Crystal  Theory  Specific interface energy γ_i [J/m²]
ZrGe₂/InAlP₂(001) stack  r2SCAN  -0.0686